BaPt4B (space group No. 191) / r2SCAN / single-crystal elastic constant C11 209 GPa / single-crystal elastic constant C12 135 GPa / single-crystal elastic constant C13 122 GPa / single-crystal elastic constant C33 289 GPa / single-crystal elastic constant C44 50.2 GPa
W2NI8 (space group P-1) / r2SCAN / Curie temperature 65 K / TMF 393 K / asymptotic Curie temperature 393 K / energy width of the spin-wave spectrum 788 meV
orthorhombic iron diselenide (010) covered by tetragonal terbium oxytelluride (103) / r2SCAN+rVV10 / work of separation W_sep 0.590 J/m2 / minimum atom–atom distance between film and substrate 2.79 Å / interface dipole -0.823 eV
ε1-copper germanide(100) surface, slab: large / r2SCAN / meta-GGA (r2SCAN) adsorption energy for *F -0.262 eV
Rb3K2BaBr6 (space group No. 12) / r2SCAN+rVV10 / computed bandgap energy 0.0 eV
Ge2AsTe3 (space group No. 71) / r2SCAN+rVV10 / colour parameter L* 94 / CIELAB a* (+ red, − green) 0.00 / CIELAB b* 0.00 / chroma in the CIE L*a*b* colour space 0.00
MgCuZn3 (space group Cmcm) / r2SCAN / electron occupation of the 3d subshell per copper atom 9.8 / band center ε_3d − EF of occupied Cu states -3.59 eV / electron occupation of the 3d subshell per zinc atom 10 / band center ε_3d − EF of occupied Zn states -7.76 eV
KIn2Sb2 (space group No. 194) / r2SCAN+rVV10 / average volume per atom 35 Å^3/atom
diamond (carbon) / r2SCAN / maximum phonon frequency 1345 1/cm / average phonon frequency 987 1/cm / first-moment Debye temperature 1893 K / largest gap in the vibrational density of states (VDOS) 0 1/cm / phonon zero-point energy EZP 183.5 meV per atom / cV(298 K) 0.502 J/(g K); vs experiment: Debye temperature 2200 K (diamond, approximate)
orthorhombic lanthanum dititanate(100) surface (space group No. 36), La2Ti2O7-terminated, with La2Ti2O7 beneath, from the bulk band edges / r2SCAN / surface ionization potential (IP) 5.5 eV
ZrAuGa (space group No. 216) / HSE06 / computed direct band gap 1.01 eV / computed band gap with SOC 0.78 eV / computed min. direct gap (incl. SOC) 0.91 eV
K3VBr6 (space group No. 167) / r2SCAN+U+rVV10 / net spin moment 0.0 μB/atom
BaUNpS6 (space group P-31c) / r2SCAN+rVV10 / net spin moment 0.0 μB/atom
AlAs0.6875P0.3125/In0.625Al0.375P on GaAs(001) / HSE06 + spin-orbit coupling / conduction-band offset (In0.625Al0.375P minus AlAs0.6875P0.3125) 0.275 eV / valence-band offset (AlAs0.6875P0.3125 minus In0.625Al0.375P) -0.020 eV / computed energy gap of AlAs0.6875P0.3125 1.930 eV / computed energy gap of In0.625Al0.375P 2.185 eV
Ca4RhAu (space group No. 15) / r2SCAN (remark: metallic, and in good metals electrons carry most of the heat) / ratio of bulk to shear moduli (K/G) 2.29 / longitudinal elastic wave velocity (vl) 3.52 km/s / transverse sound velocity 1.85 km/s / Debye velocity 2.07 km/s / Debye temperature 202 K / minimum lattice contribution to the thermal conductivity 0.43 W m⁻¹ K⁻¹
Pd6Cu5Ag (space group No. 65) / r2SCAN / average Bader charge of Pd -0.23 e / average Bader charge of Cu 0.26 e / average Bader charge of Ag 0.09 e